Computed values

Within r2SCAN, orthorhombic Cu<sub>2</sub>GeSe<sub>3</sub> is found to have a volume of the unit cell (12 atoms) of 258.8 Å³.

Within HSE06, Ta2Zr2GeSi [P4mm] is found to have a volume of the unit cell of 106.7 Å³ and a number of formula units Z of 1.